formula & symmetry & system & method & remark & result \\
\hline
tetragonal TaCu$_5$ & P4/mmm & - & r²SCAN & - & bulk modulus 169 GPa \\
monoclinic SrYO$_4$ & Cm & - & MACE-MPA-0 (machine-learned potential) & - & G$_H$ 29.67 GPa; E$_{VRH}$ 79.21 GPa; ν$_{VRH}$ 0.335; polycrystalline P-wave velocity 5.246 km s⁻¹; polycrystalline transverse sound velocity 2.614 km s⁻¹; Debye temperature from elastic constants 351.5 K \\
orthorhombic Pb$_3$CdSe$_4$ & Cmmm & - & r2SCAN+rVV10 & - & atomic volume 27.4 A^3/atom \\
cubic Sr$_2$AgSn & Fm$\bar{3}$m & - & r²SCAN & - & Bader partial charge averaged over Sr sites 1.33 e; Bader partial charge averaged over Ag sites -0.90 e; Bader partial charge averaged over Sn sites -1.75 e \\
monoclinic monocalcium aluminate & P2$_1$/m & - & DD-r2SCANH & - & computed largest spacing between adjacent energy levels near the Fermi level 8.704 eV; computed electronic gap between occupied and empty levels 8.704 eV \\
Fm-3m CaS(100) on Pm-3m PbTiO3(100), fit 2 & - & - & r2SCAN+rVV10 & - & work of separation 0.662 J m-2; shortest film–substrate distance 2.43 Å; interfacial dipole energy -0.110 eV \\
tetragonal CsCd$_4$As$_3$ & P4/mmm & - & r2SCAN+rVV10 & - & stiffness coefficient c$_{11}$ 78.7 GPa; stiffness coefficient c$_{12}$ 17.3 GPa; stiffness coefficient c$_{13}$ 18.4 GPa; stiffness coefficient c$_{33}$ 43.5 GPa; stiffness coefficient c$_{44}$ 14.5 GPa; stiffness coefficient c$_{66}$ 17.6 GPa \\
tetragonal CoNi$_4$Si$_{10}$ & I4/m & - & r²SCAN & - & modulus of elasticity in shear 82 GPa; elastic modulus 213 GPa \\
orthorhombic TaNb$_5$As$_2$P$_4$ & Imm2 & under biaxial strain of -3% in the (001) plane, other dimensions fixed & r²SCAN & - & strain energy 48.00 meV/atom; half-trace of the in-plane stress tensor (compression negative) -16.63 GPa \\
monoclinic Na$_3$GaS$_3$ & P2$_1$/c & - & r²SCAN & - & hole effective mass at 16° from [10$\bar{1}$] 1.9 m_e; hole effective mass at 25° from [101] 4.7 m_e; m*$_h$,b 6.5 m_e \\
Ag (001)/N-terminated Ta$_2$N (11$\bar{2}$1) & - & - & r2SCAN+rVV10 & - & work of separation 1.58 J m-2; min(W$_{sep}$, 2γ_metal) 1.58 J m-2; wetting angle θ 77.2 deg; film–substrate separation 1.78 Å \\
monoclinic K$_3$BAs$_2$ & C2/c & boron antisite on the arsenic site, under the most favorable growth conditions for the defect & r2SCAN+rVV10 with HSE06 band edges & - & defect formation energy E^f for a mid-gap Fermi level 3.04 eV \\
double perovskite strontium copper tungstate & - & - & r²SCAN & - & vibrational free energy F$_{vib}$ at T = 50 K 58 meV/atom; vibrational free energy F$_{vib}$ at T = 100 K 56 meV/atom; vibrational free energy F$_{vib}$ at T = 200 K 44 meV/atom; vibrational free energy F$_{vib}$ at T = 298 K 23 meV/atom; vibrational free energy F$_{vib}$ at T = 600 K -76 meV/atom; vibrational free energy F$_{vib}$ at T = 1000 K -265 meV/atom \\
rhombohedral CuZr$_2$N$_3$ & R$\bar{3}$m & - & HSE & - & computed lowest direct bandgap 2.55 eV \\
Cu2TeI6 & R-3 & - & rVV10 & without LO-TO splitting & highest optical phonon frequency at Γ 177 1/cm \\
cubic MgTiNiPt & F$\bar{4}$3m & - & r²SCAN & - & atomic volume 14.6 A^3/atom \\
orthorhombic Be$_2$PN$_3$ & Cmc2$_1$ & hydrogen at an interstitial site, under the most favorable growth conditions for the defect & r2SCAN with HSE06 band edges & - & defect formation energy E^f for a mid-gap Fermi level 2.35 eV \\
monoclinic AgPtTeO$_6$ & C2/c & temp. 300 K & r²SCAN & - & third-order anharmonic force in classically sampled thermal configurations as a percent of the harmonic force 14; percentage of the inverse lifetime of heat-carrying phonons due to four-phonon collisions 8; off-diagonal contribution to lattice thermal conductivity in percent 2 \\
AlSiP3 & Pnma & - & r²SCAN & - & Fröhlich α (electrons) 0.263; binding energy of the electron polaron 11 meV; electron effective mass including polaronic renormalisation 0.32 m_e; hole polaron coupling constant (Froehlich alpha) 0.362; hole-polaron binding energy E$_b$ 15 meV; effective longitudinal optical phonon frequency 42 meV \\
wurtzite zinc oxide & - & complex formed by tin replacing zinc and an oxygen monovacancy & HSE & Sn_Zn–v_O(+4) may not be converged & (+2/+4) level relative to the valence band maximum 0.02 eV; (+2/+4) level's depth below the conduction band minimum 2.51 eV \\
tetragonal CaLaPd$_5$As$_2$ & P4/mmm & - & r²SCAN & - & average Bader volume per Ca atom 11.9 Å^3; average Bader volume per La atom 21.0 Å^3; average Bader volume per Pd atom 19.4 Å^3; average Bader volume per As atom 18.2 Å^3 \\
tetragonal Ti$_4$WIr$_3$ & I4/mmm & - & r²SCAN & - & atomic volume 15.0 A^3/atom \\
monoclinic Tb$_3$Co$_2$Ge$_4$ & C2/m & - & r²SCAN & - & ρλ product along the least favorable axis 48.3 ×10⁻¹⁶ Ω m² \\
orthorhombic Sc$_2$FeRuIn$_2$ & Amm2 & uniaxial strain ∥ [100]: +3.6% & HSE & without LO-TO splitting & highest optical phonon frequency at Γ 290 1/cm \\
MoP (10$\bar{1}$1) on a TmN (100) substrate & - & - & r2SCAN+rVV10 & this method failed a lab check: work of separation & work of separation 1.67 J m-2 \\
tetragonal Y$_4$ScMg & P4/mmm & - & r²SCAN & - & stiffness coefficient c$_{11}$ 71.1 GPa; stiffness coefficient c$_{12}$ 17.9 GPa; stiffness coefficient c$_{13}$ 37.4 GPa; stiffness coefficient c$_{33}$ 52.5 GPa; stiffness coefficient c$_{44}$ 42.0 GPa; stiffness coefficient c$_{66}$ 24.0 GPa \\
BaB2S4 & R-3 & - & r2SCAN+rVV10 & - & average Bader volume per Ba atom 28.1 Å^3; average Bader volume per B atom 4.5 Å^3; average Bader volume per S atom 32.2 Å^3 \\
tetragonal AmCm(PO$_4$)$_2$ & I$\bar{4}$m2 & - & r²SCAN & - & effective valence band density of states (300 K) 8.3e+20 per cm³; VB1–VB2 splitting in the spin channel of the VBM 0.00 eV; energy offset to the valence-band maximum of the other spin channel 1.39 eV \\
orthorhombic MgGa$_2$ & Cmmm & - & r²SCAN & - & ρλ product along the least favorable axis 8.84 ×10⁻¹⁶ Ω m² \\
orthorhombic SrAl$_2$SiO$_3$N$_2$ & P2$_1$2$_1$2$_1$ & - & r²SCAN & - & electron occupation of the 3p subshell per aluminum atom 0.8; centroid of the occupied Al 3p PDOS (E$_{VBM}$ = 0) -3.61 eV; electron occupation of the 3p subshell per silicon atom 1.1; centroid of the occupied Si 3p PDOS (E$_{VBM}$ = 0) -4.19 eV; electron occupation of the 2p subshell per oxygen atom 5.2; centroid of the occupied O 2p PDOS (E$_{VBM}$ = 0) -3.02 eV \\
orthorhombic KNaAu$_2$Te$_2$ & Amm2 & - & r2SCAN+D3(BJ) & - & formation enthalpy -0.63 eV/atom \\
tetragonal Y$_4$HfAs$_5$ & I4/m & - & r²SCAN & - & stiffness coefficient c$_{16}$ 21.3 GPa \\